Computed values

According to r²SCAN, orthorhombic AgTeO4 [Cccm, No. 66] has a net magnetization of 0.0 μ_B/atom.
According to r2SCAN+rVV10, RbBiSiS4 [P21/c] has a net magnetization of 0.0 μ_B/atom.
At the optB88-vdW level, cubic Tl2VF6 [Fm-3m, No. 225] (+1.6% axial strain along [111] at fixed cross-section) shows a net magnetization of 0.1 μ_B/atom.
At the r²SCAN level, triclinic Ti33N40 [P-1, No. 2] shows a net magnetization of 0.0 μ_B/atom.
At the r²SCAN level, SrNiAg [P21/m] (remark: the magnetic order is undecided) shows a net magnetization of 0.2 μ_B/atom.
According to r²SCAN, tetragonal LiCa2FeN2 [P4_2/mnm, No. 136] has a net magnetization of 0.0 μ_B/atom.
At the r2SCAN+U level, Mg7Mn5O12 [P3m1] shows a net magnetization of 0.0 μ_B/atom.
According to r²SCAN, Ti5Al2C3 [R-3m] has a net magnetization of 0.0 μ_B/atom.
According to LDA, Pu4SeS3 [Pm-3m] (+0.8% biaxial strain in the (001) plane) has a net magnetization of 2.7 μ_B/atom.
According to r²SCAN, CoNiP [F-43m] has a net magnetization of 0.0 μ_B/atom.
At the HSE level, cubic Mg6GeO8 [Fm-3m, No. 225] shows a net magnetization of 0.0 μ_B/atom.
According to r²SCAN, Ti4ZnBi [Cmmm] has a net magnetization of 0.0 μ_B/atom.